Compound & Symmetry & Case & Method & Remark & Result & measured \\
\hline
amorphous 66.3HfO$_2$–28.4TiO$_2$–5.3Ta$_2$O$_5$ (mol%) & - & - & r²SCAN+rVV10 & a learned potential made the glass & harmonic heat capacity at 500 K 0.382 J/g·K; harmonic heat capacity at 600 K 0.396 J/g·K & - \\
ScZr2Rh3 & P4/mmm & - & r2SCAN & - & number of 3d electrons per scandium atom in filled states 1.7; DOS-weighted average of E − E$_F$ over occupied Sc 3d states -2.81 eV; number of 4d electrons per zirconium atom in filled states 2.9; DOS-weighted average of E − E$_F$ over occupied Zr 4d states -3.10 eV; number of 4d electrons per rhodium atom in filled states 8.4; DOS-weighted average of E − E$_F$ over occupied Rh 4d states -3.21 eV & - \\
Sr$_2$CeTcO$_6$ & #14 & - & r²SCAN shifted to the HSE06 gap & - & theoretical excess of the optical onset over the energy gap 0.37 eV; direct absorption edge (α = 10 μm⁻¹) 3.16 eV; α at 589 nm (direct transitions only) 0.00 per μm; photovoltaic efficiency limit of a 0.5 μm film from direct optical transitions 6.0 % & - \\
ZrSn$_2$S$_3$Se$_3$ & #146 & - & LDA & - & theoretical E$_g$ (direct) 0.704 eV & - \\
MnPd$_5$(0001) surface & #189 & - & r2SCAN & - & surface energy 1.48 J m⁻² & - \\
Rb2ScPu3O12 & C2 & - & r²SCAN shifted to the HSE06 gap & - & theoretical excess of the optical onset over the energy gap 0.05 eV; direct absorption edge (α = 10 μm⁻¹) 2.48 eV; α at 589 nm (direct transitions only) 0.00 per μm; photovoltaic efficiency limit of a 0.5 μm film from direct optical transitions 14.5 % & - \\
Sr$_2$Ag(BO$_3$)$_2$ & #12 & - & r2SCAN & - & electron mass parallel to the b-axis 0.40 m0; conduction-band effective mass at 4° from the normal to the (001) plane 28 m0 & - \\
Cu$_2$MnGeSe$_4$ & #31 & - & r2SCAN & - & bulk modulus B 64 GPa & - \\
C$_7$H$_{12}$O$_{10}$PbS & #2 & - & r²SCAN+rVV10 & - & shear modulus μ 11.5 GPa; Young's modulus E 30.7 GPa; lateral contraction ratio ν 0.34; volumetric mass density 2.79 g/cc; bulk modulus B 30.1 GPa; Ranganathan–Ostoja-Starzewski anisotropy index 2.5 & - \\
Ba3CaS4 & Cmmm & at 300 K & r²SCAN+rVV10 & - & κ$_{lat}$ 3.9 W/(m·K); lattice thermal conductivity without isotope scattering 3.9 W/(m·K); lattice thermal conductivity κ$_L$ for 100 nm grains 2.2 W/(m·K); thermal diffusivity α (lattice only) 3.0 mm²/s; isochoric heat capacity per unit volume 1.31 MJ/(m³ K); heat-capacity-weighted anharmonic linewidth-to-frequency ratio in percent 3.2 & - \\
MnVO4 & C2/c & - & r²SCAN+U & - & net magnetic moment μ 0.00 μ_B/atom & - \\
LaPd2Ge2 & I4/mmm & - & r2SCAN & - & free-carrier plasma energy without interband screening 5.16 eV; minimum unscreened plasma energy over polarizations 4.50 eV; lowest plasmon energy 14.18 eV; plasmonic figure of merit −ε′/ε″ at 633 nm 0.09; solar absorptance α$_s$ (opaque) 44 %; visible light transmittance of a 10 nm film 42 % & - \\
FeSnF$_4$ & #14 & - & r²SCAN+U & - & EFG V$_{zz}$ (Fe) 15.0 ×10²¹ V/m²; electric field gradient asymmetry η at the iron nucleus 0.58; EFG V$_{zz}$ (Sn) 5.43 ×10²¹ V/m²; electric field gradient asymmetry η at the tin nucleus 0.74 & - \\
NiRh$_6$Ga & #12 & - & r2SCAN & - & nickel 3d density of states at the Fermi energy per eV per nickel atom 1.23; rhodium 4d density of states at the Fermi energy per eV per rhodium atom 0.92; gallium 4s density of states at the Fermi energy per eV per gallium atom 0.027; gallium 4p density of states at the Fermi energy per eV per gallium atom 0.13 & - \\
BaNbRhAs$_2$ & #119 & - & r2SCAN & - & absorption cross section per particle volume (C$_{abs}$/V) for a small sphere immersed in water, 400 to 700 nm 13 μm²/μm³; absorption cross section per particle volume (C$_{abs}$/V) for a small sphere immersed in water, 700 to 1350 nm 5.6 μm²/μm³ & - \\
Sc$_5$HfRu$_6$ & #71 & - & r2SCAN & - & average Bader charge of Sc 1.49 e; average Bader charge of Hf 1.46 e; average Bader charge of Ru -1.49 e & - \\
Cr$_4$OF$_{11}$ & #5 & - & r²SCAN+U & - & single-crystal elastic constant C11 161 GPa; single-crystal elastic constant C12 18.9 GPa; single-crystal elastic constant C13 45.9 GPa; single-crystal elastic constant C22 100 GPa; single-crystal elastic constant C23 13.7 GPa; single-crystal elastic constant C33 79.1 GPa & - \\
CaZn3O4 & Cm & - & PBEsol & - & atomic volume 13.0 Å³ per atom & - \\
Li$_2$PuF$_8$ & #139 & - & r²SCAN+U & - & hull distance 116 meV per atom; volumetric mass density 5.11 g/cc & - \\
Tc$_9$Ge & #38 & - & r2SCAN & - & volumetric mass density 11.18 g/cc; formation energy ΔE$_{cp}$ relative to the most competing phases 1 meV per atom; cohesion energy 6.07 eV/atom; total density of states (TDOS) at E$_F$ 0.70 per eV per atom & - \\
CaVO$_3$ & #2 & - & r²SCAN+U & - & atomic volume 11.9 Å³ per atom & - \\
K3Mn(CO3)(PO4) & P21/m & - & HSE06 & - & maximum absolute site-projected moment within Mn spheres 4.20 μB & - \\
Ti$_3$O$_3$N$_2$ & #8 & native nitrogen interstitial ($\mathrm{N_{i}}$) & DD-RSH-CAM & - & ε(0/−) − E$_v$ 2.00 eV; E$_c$ − ε(0/−) 1.47 eV & - \\
K$_5$SiO$_4$(OH) & #12 & - & r2SCAN & - & conduction-band density-of-states effective mass 0.52 m0; N$_c$ at room temperature 9.3e+18 cm⁻³; splitting between the lowest and second-lowest conduction bands 1.00 eV; hole eff. mass 14 m0; m$_{dh}$* 16 m0; effective DOS N$_v$ (T = 300 K) 1.7e+21 cm⁻³ & - \\
Sr3Ca2YTe6 & C2/m & - & r²SCAN+rVV10 & - & EFG V$_{zz}$ (Ca) 0.16 ×10²¹ V/m²; electric field gradient asymmetry η at the calcium nucleus 0.33; magnitude of the Ca quadrupole coupling constant 0.157 MHz; highest Ca NQR frequency 0.033 MHz & - \\
HgBiSb & #107 & - & r²SCAN+rVV10 & - & EFG V$_{zz}$ (Bi) 5.60 ×10²¹ V/m²; electric field gradient asymmetry η at the bismuth nucleus 0.00; magnitude of the Bi quadrupole coupling constant 57.1 MHz; highest Bi NQR frequency 9.52 MHz; EFG V$_{zz}$ (Sb) -8.10 ×10²¹ V/m²; electric field gradient asymmetry η at the antimony nucleus 0.00 & - \\
Hg$_2$Zn$_3$S$_2$Te$_3$ & #160 & biaxial ε$_∥$ = +1%, (10$\bar{1}$0) plane & HSE06 & - & atomic volume 28.0 Å³ per atom & - \\
Ba$_2$Zn & #140 & - & PBEsol+D3(BJ) & - & N(E) within ~0.2 eV of E$_F$ 1.134 states/eV per atom & - \\
HP-bismuth(III) oxide & - & - & r²SCANh & - & E$_f$ -1.20 eV/atom & Bi2O3 (α (bismite), P21/c): formation enthalpy -573.9 kJ/mol (298 K) \\
Cs$_5$Tl$_2$Br$_{12}$ & #2 & - & r²SCAN+rVV10 & - & theoretical E$_g$^dir 1.27 eV; theoretical band gap in the presence of spin-orbit coupling 1.03 eV & - \\
ScPtCuZn & F-43m & - & r2SCAN & - & bulk modulus B 137 GPa & - \\
SrAl$_2$GeO$_6$ & #15 & fluorine at the oxygen position (FO), Wyck. 8f, x/a = 0.18, y/b = 0.02, z/c = 0.08 & r²SCAN with HSE06 band edges & further charges may be stable & no-phonon line energy for hole trapping by the defect in charge state 0 4.29 eV; E$_{rel}$ (h⁺ capture at q = 0) 2.21 eV; average phonon energy ⟨ħω⟩ for hole trapping at a defect of charge 0 57 meV; Huang–Rhys factor S (lower bound, hole capture, q = 0) 38.8; classical hole capture barrier from the configuration coordinate diagram (initial charge 0) 0.49 eV; free-to-bound emission peak (radiative hole capture, initial q = 0) 2.07 eV & - \\